Calculated properties

* LiBiHfS4 (space group Imma): r2SCAN formation energy -1.28 eV/atom
* Rh$_9$Y$_2$Ba (space group R$\bar{3}$m): r2SCAN ε$_2$^inter(3 eV) 14, ε$_2$^inter(5 eV) 6.5
* Ba$_2$N$_2$F (space group C2/c): r2SCAN average phonon frequency of the Ba atoms 98 cm⁻¹, average phonon frequency of the N atoms 488 cm⁻¹, average phonon frequency of the F atoms 157 cm⁻¹
* GaY$_4$As$_5$ (space group Imm2): r2SCAN (remark: doubtful) orientationally averaged effective hole mass (harmonic average) 1.006 m₀
* half-Heusler NiZrGe: r²SCAN+SOC (remark: The undoped crystal's own electrons and holes change the coefficient by 10 μV/K or more up to 10¹⁸ per cm³ at 600 K and up to 10¹⁹ at 900 K, and the second set's often at heavier doping and lower temperature too. Those values, of which some even have their sign reversed, hang on the gap, and on giving electrons and holes the same relaxation time. HSE06 gives these bands a gap of 0.82 eV) Seebeck coefficient at zero doping and T = 600 K -118 μV K⁻¹, Seebeck coefficient at zero doping and T = 900 K -114 μV K⁻¹
* Mo$_2$Ti (space group P4/nmm): PET-MAD-S 1.6 (machine-learned potential) bulk elastic modulus 150 GPa
* AgBF$_4$ (space group Pnma): r2SCAN static dielectric constant κ 7.7
* PbPd$_5$Si (space group P4/mmm): r2SCAN ε$_1$ at 633 nm -8.0, imaginary part of the dielectric function at 633 nm 22
* Ag$_3$CsS$_2$ (space group C2/m): r²SCAN shifted to the HSE06 gap refractive index at 589 nm for light polarized almost perpendicular to the bc plane 2.66, refractive index along the b axis at 589 nm 2.68, n at 589 nm along the indicatrix axis 3° from the crystallographic c axis 2.80
* 1L-MoTe$_2$ on a WSi$_2$(110) electrode: r²SCAN+rVV10 work of adhesion W$_{adh}$ for rigid separation 0.974 J/m², interfacial spacing 2.79 Å, contact work function 4.32 eV
* SnZnGe$_2$Cl$_8$ (space group P$\bar{1}$): r²SCAN+rVV10 layer exfoliation energy 15.3 meV/Å², energy of exfoliation 58 meV atom⁻¹, monolayer ionization potential 6.47 eV, electron affinity (EA) of a single layer 3.05 eV
* InSbO$_4$ (space group P2$_1$/c), interstitial hydrogen (H$_{i}$): DD-RSH-CAM E(1+/0) - E$_{VBM}$ 4.00 eV, E$_{CBM}$ - E(1+/0) 0.02 eV
* CaZnCo2F8 (space group Cmmm), at 300 K: r²SCAN+U third- to second-order force ratio F$_3$/F$_2$ in percent at classical thermal displacements 23, percentage of the inverse lifetime of heat-carrying phonons due to four-phonon collisions 20, coherences' conductivity κ$_C$ as a percentage of total lattice thermal conductivity 16
* W$_4$Mo$_5$ (space group P$\bar{3}$m1): SCAN calculated VBM–CBM gap 0.00 eV
* TeSe$_2$ (space group R$\bar{3}$m): HSE06+SOC equilibrium electron-hole pair density of the undoped crystal at 300 K 2.6e+16 cm⁻³, equilibrium electron-hole pair density of the undoped crystal at 600 K 1.6e+18 cm⁻³, equilibrium electron-hole pair density of the undoped crystal at 900 K 8.2e+18 cm⁻³
* Li$_2$Cs$_2$GeS$_4$ (space group P$\bar{1}$): HSE06 calculated direct band gap 3.69 eV, calculated band gap with SOC 3.66 eV